First-principles data

Ti5Al2 (C2/m), at 3 GPa by PBEsol => near-Fermi-level density of states (DOS, window half-width ≈ 0.2 eV) 1.023 states/eV per atom
SnGe2STe2 (P-3m1) by mBEEF => near-Fermi-level density of states (DOS, window half-width ≈ 0.2 eV) 0.032 states/eV per atom
In5N2P2As (R3m), +2.4% biaxial strain in the (0001) plane, other dimensions held by r2SCAN => near-Fermi-level density of states (DOS, window half-width ≈ 0.2 eV) 0.073 states/eV per atom, strain-induced change in total energy 13.20 meV/atom, ⟨σ∥⟩ (tension positive) 3.798 GPa
NbIr2Ni (Cmcm) by r2SCAN => near-Fermi-level density of states (DOS, window half-width ≈ 0.2 eV) 0.835 states/eV per atom
WV3C2N2 (P-6m2), on the lattice of CrV3C2N2 by r2SCAN => near-Fermi-level density of states (DOS, window half-width ≈ 0.2 eV) 0.766 states/eV per atom
MgVGe (P4/nmm) by PBEsol => near-Fermi-level density of states (DOS, window half-width ≈ 0.2 eV) 0.525 states/eV per atom, VRH shear modulus G 52.31 GPa, VRH Young's modulus 132.9 GPa, C11 140.8 GPa, C12 92.96 GPa, C13 50.01 GPa
Ba2WInO6 (Fm-3m) by r2SCAN (remark: doubtful: the average over energy may be far from the value at the Fermi level itself, and can even change the other way) => near-Fermi-level density of states (DOS, window half-width ≈ 0.2 eV) 0.794 states/eV per atom
AgPdP (F-43m) by LDA => near-Fermi-level density of states (DOS, window half-width ≈ 0.2 eV) 0.520 states/eV per atom, average band velocity magnitude at EF 7.514 10⁵ m/s, direction-averaged Drude plasma frequency 7.005 eV, ⟨ρλ⟩ (orientational average) 7.608 10⁻¹⁶ Ω m²
Rb2Sc2Sb2S (I4/mmm), on the lattice of Rb2Sc2Bi2S by PBEsol => near-Fermi-level density of states (DOS, window half-width ≈ 0.2 eV) 0.273 states/eV per atom
(110)-oriented V5Cr4Ni surface (P4/mmm), 6.1 Å film by BLYP => near-Fermi-level density of states (DOS, window half-width ≈ 0.2 eV) 1.354 states/eV per atom
SrAuZn2Ga (I4mm) by PBEsol+D3(BJ) => near-Fermi-level density of states (DOS, window half-width ≈ 0.2 eV) 0.472 states/eV per atom
HfMnAu6 (C2/m), +3.6% uniaxial strain along [010] by HSE06 => near-Fermi-level density of states (DOS, window half-width ≈ 0.2 eV) 0.283 states/eV per atom, spin polarization near the Fermi level 0.75 %, maximum local spin moment 4.608 Bohr magnetons, strain-induced change in total energy 4.725 meV/atom, uniaxial stress σ (positive in tension) 2.490 GPa
Cu3Au-type PdCu3, +2% uniaxial strain along [001] by r2SCAN => near-Fermi-level density of states (DOS, window half-width ≈ 0.2 eV) 0.359 states/eV per atom, average band velocity magnitude at EF 7.336 10⁵ m/s, strain-induced change in total energy 1.524 meV/atom, uniaxial stress σ (positive in tension) 2.126 GPa
Y3PSb2 (P-3m1), -0.75% biaxial strain in the (0001) plane by r2SCAN => near-Fermi-level density of states (DOS, window half-width ≈ 0.2 eV) 0.137 states/eV per atom, strain-induced change in total energy 1.148 meV/atom, ⟨σ∥⟩ (tension positive) -0.938 GPa
Co2NiCu3Sn2 (Pm), -0.5% uniaxial strain along [001] by r2SCAN => near-Fermi-level density of states (DOS, window half-width ≈ 0.2 eV) 0.542 states/eV per atom, spin polarization near the Fermi level -29.15 %, maximum local spin moment 1.595 Bohr magnetons
NbSi2C3 (P3m1) by r2SCAN => near-Fermi-level density of states (DOS, window half-width ≈ 0.2 eV) 0.453 states/eV per atom, direction-averaged Drude plasma frequency 2.777 eV, Drude plasma frequency for light polarized in the basal plane 2.889 eV, Drude ħω_p (c-axis component) 2.539 eV, ⟨ρλ⟩ (orientational average) 16.57 10⁻¹⁶ Ω m², product of resistivity and electron mean free path in the ab plane 15.87 10⁻¹⁶ Ω m²